Task: estimate the DFT (PBEsol) result for Na<sub>2</sub>PbMgO<sub>4</sub> (space group No. 10).
Answer: unit cell volume 97.12 Å³ and number of atoms in the cell 8

Task: estimate the rVV10 result for Te<sub>4</sub>Sb<sub>3</sub>AsCl<sub>4</sub> (space group No. 8).
Answer: unit cell volume 756.7 Å³ and number of formula units Z 2

Q: What does r²SCAN+rVV10 give for Ta<sub>9</sub>S (space group No. 129)?
A: The unit cell volume is 352.4 Å³, the number of formula units Z is 2 and the volume per atom is 17.62 Å³.

Q: What does PET-MAD-S 1.6 (machine-learned potential) give for Sc5Ga3N8 (space group R-3m)?
A: The unit cell volume (hexagonal axes, 48 atoms) is 506.8 Å³.

Task: estimate the DFT (PBEsol) result for Ti2Rh2ZnCu (space group C2/m).
Answer: unit cell volume 172.2 Å³ and number of atoms in the cell 12

Task: estimate the DFT (PBEsol) result for Zr<sub>3</sub>V<sub>3</sub>C<sub>5</sub>N (space group No. 123).
Answer: unit cell volume 129.4 Å³ and number of formula units Z 1

Q: What does r2SCAN meta-GGA give for InHfS2 (space group R-3m)?
A: The unit cell volume (hexagonal axes, 12 atoms) is 288.4 Å³.

Task: estimate the GFN1-xTB (tight binding) result for Ni8GeSi7 (space group Cm) (remark: doubtful: it relaxed to a cell whose proportions differ from the given one's by over 8%).
Answer: unit cell volume 444.9 Å³ and number of formula units Z 2

Task: estimate the DFT (PBEsol) result for cubic PbHfO3 (space group Pm-3m).
Answer: unit cell volume 69.80 Å³, number of atoms in the cell 5 and volume per atom 13.96 Å³

Q: What does DFT-LDA give for NbMo3 (space group P4/mmm)?
A: The unit cell volume (Z = 1) is 61.94 Å³ and the volume per atom is 15.48 Å³.

Q: What does SevenNet-l3i5 (machine-learned potential) give for tetragonal MgRh2CuB (space group P4/mmm)?
A: The unit cell volume is 66.96 Å³ and the number of atoms in the cell is 5.

Task: estimate the PET-OMat-S+D3(BJ) (machine-learned potential) result for gamma-Y2Si2O7 (space group P21/c).
Answer: unit cell volume 285.0 Å³ and number of atoms in the cell 22

Task: estimate the MS-B86bl result for Fe<sub>2</sub>PbSi (space group No. 123).
Answer: unit cell volume 62.02 Å³ and number of formula units Z 1

Q: What does AM05 give for Ge2Pb3C3Sn2 (space group R3m)?
A: The unit cell volume (hexagonal axes) is 658.6 Å³ and the number of formula units Z is 3.

Q: What does r2SCAN meta-GGA give for CdZnO<sub>2</sub> (space group No. 141)?
A: The unit cell volume is 185.2 Å³ and the number of formula units Z is 4.

Q: What does DFT-LDA give for TaRh<sub>3</sub> (space group No. 194)?
A: The unit cell volume (Z = 2) is 111.7 Å³.

Q: What does r2SCAN meta-GGA give for Sc<sub>2</sub>H<sub>2</sub>O<sub>2</sub>SeS (space group No. 6)?
A: The unit cell volume is 122.7 Å³, the number of atoms in the cell is 8 and the volume per atom is 15.34 Å³.

Q: What does r2SCAN meta-GGA give for Ga<sub>5</sub>P<sub>4</sub>Sb (space group No. 82)?
A: The unit cell volume is 434.4 Å³, the number of formula units Z is 2 and the volume per atom is 21.72 Å³.

Task: estimate the r²SCAN+rVV10 result for HfRu<sub>2</sub>Ir<sub>2</sub>Ga<sub>3</sub> (space group No. 160).
Answer: unit cell volume (hexagonal axes) 343.7 Å³ and number of atoms in the cell 24

Task: estimate the optB88-vdW result for monoclinic LiScN2I2 (space group P2_1/c).
Answer: unit cell volume 338.1 Å³ and number of formula units Z 2

Task: estimate the r2SCAN meta-GGA result for AcAl<sub>2</sub> (space group No. 191).
Answer: unit cell volume 84.30 Å³ and number of atoms in the cell 3

Q: What does PET-OMAD-S (machine-learned potential) give for BaSi<sub>2</sub> (space group No. 191)?
A: The unit cell volume is 73.23 Å³ and the number of formula units Z is 1.

Task: estimate the r2SCAN meta-GGA result for HfSi2O6 (space group C2/c).
Answer: unit cell volume 456.1 Å³, number of formula units Z 4 and volume per atom 12.67 Å³

Task: estimate the r2SCAN meta-GGA result for Li<sub>4</sub>O(OH)<sub>2</sub> (space group No. 12).
Answer: unit cell volume (Z = 2) 145.4 Å³

Task: estimate the SOGGA result for CdIrSn2 (space group Cmcm).
Answer: unit cell volume 324.0 Å³ and number of atoms in the cell 16

Q: What does r2SCAN meta-GGA give for SrZnTe2 (space group P21/m)?
A: The unit cell volume (48 atoms) is 1606 Å³ and the volume per atom is 33.46 Å³.

Q: What does PET-MAD-S 1.6 (machine-learned potential) give for Ga<sub>4</sub>PAs<sub>3</sub> (space group No. 156)?
A: The unit cell volume is 177.3 Å³ and the number of formula units Z is 1.

Q: What does SevenNet-0 (machine-learned potential) give for Mn2Co8Al5In (space group P2/m)?
A: The unit cell volume is 192.6 Å³ and the number of atoms in the cell is 16.

Task: estimate the r2SCAN meta-GGA result for Ca<sub>2</sub>Sn (space group No. 194).
Answer: unit cell volume 180.1 Å³, number of atoms in the cell 6 and volume per atom 30.02 Å³

Q: What does DFT (PBE) give for Ce<sub>2</sub>CoZrO<sub>6</sub> (space group No. 225)?
A: The unit cell volume is 503.6 Å³ and the number of atoms in the cell is 40.

Task: estimate the r²SCAN+rVV10 result for CdF<sub>2</sub>·H<sub>2</sub>O (space group No. 4).
Answer: unit cell volume 248.6 Å³ and number of formula units Z 4

Task: estimate the HSE06 hybrid DFT result for Ga5PSb4 (space group Imm2).
Answer: unit cell volume 539.3 Å³ and number of atoms in the cell 20